Computed values

| compound | space group | method | result |
|---|---|---|---|
| ordered PbS0.5Se0.5 | P4/nmm, no. 129 | PBEsol | volume of the conventional unit cell 216.9 Å³; number of atoms in the cell 8; volume per atom 27.11 Å³ |
| Pd4Zn3Al | I4/mmm, no. 139 | r2SCAN | volume of the conventional unit cell (16 atoms) 224.0 Å³ |
| GeTi3O8 | R3m, no. 160 | rigid-ion Morse (force field) | volume of the conventional unit cell (hexagonal axes, 36 atoms) 814.8 Å³ |
| MgPbSn2Se4 | P2/m, no. 10 | PBEsol | volume of the conventional unit cell (Z = 1) 204.7 Å³ |
| Na2Zn2GeSn | P-6m2 | PBEsol | volume of the conventional unit cell 122.5 Å³; number of formula units Z 1; volume per atom 20.42 Å³ |
| CoAsS | Pmn21, no. 31 | r2SCAN | volume of the conventional unit cell (6 atoms) 88.14 Å³; volume per atom 14.69 Å³ |
| LaCuGe | P-6m2 | r2SCAN | volume of the conventional unit cell (Z = 1) 66.14 Å³ |
| BeCN2 | Pna21, no. 33 | PBE | volume of the conventional unit cell 99.52 Å³; number of atoms in the cell 16 |
| MoTeSe | Pnma, no. 62 | r2SCAN | volume of the conventional unit cell (Z = 4) 298.0 Å³ |
| BaAuGa2Ge | P4mm | r2SCAN | volume of the conventional unit cell (Z = 2) 226.9 Å³; volume per atom 22.69 Å³ |
| ordered BaZr0.5Ti0.5O3 | Fm-3m, no. 225 | MACE-MPA-0 (machine-learned potential) | volume of the conventional unit cell 568.7 Å³; number of atoms in the cell 40 |
| InLiO | P4/mmm, no. 123 | rSCAN | volume of the conventional unit cell (Z = 1) 39.81 Å³ |